## Ti2AuC (R-3m)
SOGGA results
unit-cell volume (hexagonal axes, 12 atoms): 160.7 Å³
volume per atom: 13.40 Å³